First-principles data

[r²SCAN] triclinic Cl₆LiRu (space group P1̄, #2): net moment = 0.00 μB/formula unit
[PBE0] rhombohedral F₄₈Hf₈HgZn₇ (space group R3̄, #148): net moment = 0.00 μB/formula unit
[r²SCAN] cubic PtRhSi (space group F4̄3m, #216): net moment = 0.00 μB/formula unit
[r²SCAN] rhombohedral Al₂B₆Fe (space group R3̄m, #166) (remark: another spin order may be lower): net moment = 2.36 μB/formula unit
[GGA-PBE] cubic Cl₆Pb₂V (space group Fm3̄m, #225): net moment = 0.00 μB/formula unit
[r²SCAN] trigonal B₂O₁₂Pb₃Ti₃ (space group P31m, #157): net moment = 0.00 μB/formula unit
[HSE] La2ZnPtO6 (space group P21/c): net moment = 0.00 μB/formula unit
[r²SCAN] tetragonal Gd₃Na₂O₂₀VW₄ (space group I4̄, #82) (remark: the magnetic order is undecided): net moment = 7.00 μB/formula unit
[r2SCAN+rVV10] trigonal PbSnTe₃Yb (space group P3m1, #156): net moment = 0.00 μB/formula unit
[GGA-PBEsol] orthorhombic Al₃Fe₂Mn (space group Cmmm, #65): net moment = 0.00 μB/formula unit
[r2SCAN+rVV10] orthorhombic GeLiNbO₅ (space group Pnma, #62): net moment = 0.00 μB/formula unit
[r2SCAN+rVV10] monoclinic BaNpRb₂Se₄ (space group P2/m, #10): net moment = 3.00 μB/formula unit
[r2SCAN+rVV10] orthorhombic Cs₂LiSb₂Ti (space group Ibam, #72): net moment = 0.00 μB/formula unit
[r²SCAN] orthorhombic B₈Cl₂O₁₁ (space group Cmc2₁, #36): net moment = 0.00 μB/formula unit
[r2SCAN+rVV10] trigonal Ca₃N₂ (tricalcium dinitride) (space group P3̄m1, #164): net moment = 0.00 μB/formula unit
[r2SCAN+rVV10] triclinic HgO₆Sc₂Si (space group P1̄, #2): net moment = 0.00 μB/formula unit
[r2SCAN+U] hexagonal O₆P₂Sr₅V₂ (space group P6₃/mmc, #194): net moment = 0.00 μB/formula unit
[r2SCAN+rVV10] orthorhombic CrITe (space group Pmmn, #59) (remark: the magnetic order is undecided): net moment = 3.02 μB/formula unit
[r2SCAN+rVV10] tetragonal Br₅InYb₂ (space group I4/mcm, #140): net moment = 0.00 μB/formula unit
[r²SCAN] monoclinic Au₂Ba₈Ga (space group Cm, #8): net moment = 0.36 μB/formula unit
[GGA-PBEsol] cubic CaSn₃ (space group Pm3̄m, #221): net moment = 0.00 μB/formula unit
[SCAN+rVV10] hexagonal Ag₃Ti (space group P6₃/mmc, #194) (remark: other calculations of this phase find no net moment): net moment = 1.60 μB/formula unit
[r2SCAN+rVV10] KReO4 (space group P21/c): net moment = 0.00 μB/formula unit
[r²SCAN] monoclinic GaMg₂Pd₂ (space group C2/c, #15): net moment = 0.00 μB/formula unit